Calculated properties

Formula  Symmetry  System  Method  Remark  Result
monoclinic YbBO$_3$H  P2$_1$/c  -  r2SCAN meta-GGA  -  absorption of a small sphere in water (400 to 700 nm) 10 μm²/μm³; absorption of a small sphere in water (700 to 1350 nm) 2.7 μm²/μm³
(0 0 1)-oriented monoclinic Rh$_3$Tm$_2$Ge$_5$ surface  C2/c  -  r2SCAN meta-GGA  on (001), nearest to Ge and Rh  energy of CH4's fragments side by side in r2SCAN 0.45 eV
BaIn2P2  P21/m  -  r²SCAN+rVV10  -  hole mass (at 17° from [10−1]) 0.47 m_e; hole mass (along b) 0.68 m_e; hole mass (at 2° from [101]) 1.3 m_e
RhSnF6  P-1  -  r²SCAN shifted to the HSE06 gap  -  onset of direct absorption at 1 per μm 3.07 eV; calculated onset above band gap 0.17 eV; direct absorption at 589 nm 0.00 per μm; efficiency of an ideal solar cell 0.5 μm thick by direct absorption 3.5 %
monoclinic Sc$_2$CaSe$_4$  P2/m  p-type carriers  r²SCAN+SOC  The undoped crystal's own electrons and holes change the coefficient by 10 μV/K or more up to 10¹⁸ per cm³ at 900 K, and the second set's often at heavier doping and lower temperature too. Those values hang on the gap, and on giving electrons and holes the same relaxation time. r2SCAN usually makes a gap too narrow. HSE06 gives these bands a gap of 1.42 eV  Seebeck coefficient at 900 K (doping 1e+18 per cm³) 502 μV/K; Seebeck coefficient at 900 K (doping 1e+19 per cm³) 406 μV/K; Seebeck coefficient at 900 K (doping 1e+20 per cm³) 227 μV/K; Seebeck coefficient at 900 K (doping 1e+21 per cm³) 98 μV/K
hexagonal TiSe  P$\bar{6}$m2  -  r2SCAN meta-GGA  without LO-TO splitting  highest zone-center phonon 285 cm-1
monoclinic Co$_2$NiSe$_6$  C2/m  -  r²SCAN+rVV10  -  volume 18.9 Å³/atom
CaWO$_4$(001)–Rh(111) interface  -  -  r²SCAN+rVV10  -  spacing 1.97 Å
(1 1 0)-oriented tetragonal AlNaTe$_2$ surface  I4/mcm  outermost layer half a layer of Na, subsurface Te  r²SCAN+rVV10  -  surface energy 0.26 J/m2
CuSe  P63mc  -  r2SCAN meta-GGA  -  daylight through a 10 nm film 86 %; width of hyperbolic range 0.01 eV; mean interband ε2 from 800 to 2500 nm 15
orthorhombic IrMg$_2$BiO$_8$  Cmmm  T = 300 K  r2SCAN meta-GGA  -  median speed (heat carriers along the best direction) 3.1 km/s; median lifetime (heat carriers along the best direction) 16 ps
orthorhombic Al$_4$Ba$_3$  Immm  -  r2SCAN meta-GGA  -  formation energy -0.22 eV/atom
Sc3CoNi2  P4/mmm  -  GGA-PBEsol  -  magnetic moment 0.04 μB/atom
tetragonal Mg$_3$SrSiN$_4$  I4$_1$/a  Sr-on-Mg antisite defect, Wyckoff site 16f, x = 0.03, y = 0.4, z = 0.06, optimal growth conditions for forming this defect  r²SCAN with HSE06 band edges  -  formation energy with Fermi level in mid gap 1.47 eV
tetragonal InAg$_2$EuS$_4$  I$\bar{4}$2m  -  r2SCAN meta-GGA  -  quadrupole coupling size (S) 14.8 MHz; highest NQR line (S) 7.41 MHz
rhombohedral Cu$_3$Fe  R$\bar{3}$m  -  r2SCAN meta-GGA  -  formation energy 0.09 eV/atom